Calculated properties

With PBE0, we obtain for orthorhombic BeF4Rb2 (Pnma, #62) a unit cell volume (28 atoms) of 473.8 Å³. Calculations on Ba2PbZrO6 (P4/mmm) with DFT-PBE yield a volume of the conventional unit cell of 157.7 Å³ and a number of formula units Z of 1. Calculations on Sc3TaRh4 (P4/mmm) with DFT-r2SCAN yield a conventional cell volume (8 atoms) of 131.4 Å³. With MACE-MPA-0 (machine-learned potential), we obtain for tetragonal O6SeW (P4mm, #99) a unit cell volume (8 atoms) of 117.3 Å³. With OFR2, we obtain for tetragonal CuMgY2 (P4/mmm, #123) a unit cell volume (Z = 1) of 94.81 Å³. With DFT-r2SCAN, we obtain for ScTc2 (Fd-3m) a unit cell volume (24 atoms) of 402.7 Å³ and a volume per atom of 16.78 Å³. Calculations on tetragonal OsSe2 (P42/mnm, #136) with SevenNet-l3i5 (machine-learned potential) yield a volume of the conventional unit cell of 124.4 Å³ and a number of atoms in the cell of 6. Calculations on fluorite CaF2 with DFT-r2SCAN yield a cell volume V (Z = 4) of 161.1 Å³ and a volume per atom of 13.42 Å³. With DFT-PBE, we obtain for rhombohedral S6TeW (R-3, #148) a unit cell volume (hexagonal axes, 24 atoms) of 522.1 Å³ and a volume per atom of 21.76 Å³. Calculations on Sc4Pt2AgZn (R-3m) with SevenNet-0 (machine-learned potential) yield a volume of the conventional unit cell (hexagonal axes, 24 atoms) of 450.4 Å³. With r2SCAN+D3(BJ)-ATM, we obtain for rhombohedral AlAsSeZn (R3m, #160) a conventional cell volume (hexagonal axes, 12 atoms) of 270.3 Å³. With DFT-PBE, we obtain for orthorhombic IrNbPtTa5 (Pmm2, #25) a unit-cell volume of 138.7 Å³, a number of atoms in the cell of 8 and a volume per atom of 17.34 Å³. Calculations on hexagonal B4Mg (P6/mmm, #191) with r2SCAN+rVV10 yield a cell volume V (5 atoms) of 42.40 Å³. Calculations on rhombohedral BO2Rb (R-3c, #167) with B3LYP yield a unit cell volume (hexagonal axes) of 1231 Å³, a number of formula units Z of 18 and a volume per atom of 17.10 Å³. With PET-OMAD-S (machine-learned potential), we obtain for tetragonal CuGa6La (P4/mmm, #123) a conventional cell volume of 145.9 Å³ and a number of formula units Z of 1. Calculations on BeCdSe2 (P-4m2) with DFT-r2SCAN yield a unit cell volume of 90.08 Å³ and a number of atoms in the cell of 4. Calculations on rhombohedral Al4InP5 (R3m, #160) with DFT-PBEsol yield a unit cell volume (hexagonal axes) of 650.4 Å³ and a number of formula units Z of 3. Calculations on tetragonal ordered Al0.5In0.5 (P4/mmm, #123) with DFT-PBE yield a unit cell volume (2 atoms) of 44.69 Å³ and a volume per atom of 22.34 Å³. Calculations on tetragonal BiNbTi2 (P4/mmm, #123) with DFT-PBEsol yield a cell volume (Z = 1) of 73.67 Å³ and a volume per atom of 18.42 Å³. With DFT-PBE, we obtain for WCl6 (R-3) a unit-cell volume (hexagonal axes) of 744.7 Å³ and a number of formula units Z of 3. With r2SCAN+rVV10, we obtain for triclinic Bi5O9Sr (P1, #1) a unit-cell volume (Z = 1) of 254.5 Å³ and a volume per atom of 16.97 Å³. With SevenNet-0+D3(BJ) (machine-learned potential), we obtain for Na2SrSnS4 (I-42m) a volume of the conventional unit cell (Z = 2) of 357.2 Å³. Calculations on Y2AgGe2 (C2/m) with DFT-r2SCAN yield a unit cell volume (Z = 4) of 432.2 Å³. Calculations on NaFeF3 (Pnma) with DFT-r2SCAN yield a volume of the conventional unit cell (20 atoms) of 240.6 Å³. Calculations on orthorhombic Mo5Nb (Cmmm, #65) with DFT-r2SCAN yield a cell volume (Z = 2) of 191.9 Å³ and a volume per atom of 15.99 Å³. Calculations on orthorhombic Fe2Ge2Na2O7 (Ama2, #40) with PBE+U yield a cell volume V (52 atoms) of 745.2 Å³. With PBE+U, we obtain for cubic AgGdI6Rb2 (Fm-3m, #225) a unit cell volume (Z = 4) of 1808 Å³. Calculations on orthorhombic AlBr4Cs (Pnma, #62) with DFT-PBEsol yield a unit cell volume of 892.9 Å³ and a number of atoms in the cell of 24. Calculations on W3Al (P4/mmm) with r2SCAN-L yield a cell volume (Z = 1) of 62.81 Å³. Calculations on hexagonal CoGeTi (P-62m, #189) with AM05 yield a unit cell volume of 119.4 Å³ and a number of formula units Z of 3. Calculations on Sr2Mg16In (Cm) with DFT-r2SCAN yield a unit-cell volume (38 atoms) of 964.1 Å³. Calculations on trigonal S (P3121, #152) with PBE+D3(BJ) yield a unit cell volume of 69.95 Å³ and a number of atoms in the cell of 3.